MgO (Fm-3m), +2% biaxial strain in the (110) plane by vdW-DF → E_strain 8.440 meV atom⁻¹, half-trace of the in-plane stress tensor (compression negative) 6.508 GPa
orthorhombic FeAg₂O₄ (Pnma, No. 62) by r2SCAN+U → volume per atom 12.7 Å³ per atom
rhombohedral CuNb (R3̄m, No. 166) by DFT-r2SCAN → heat of formation 0.28 eV per atom
tetragonal ZnK₂O₂ (I4/mmm, No. 139) by DFT-PBE → volume per atom 21.1 Å³ per atom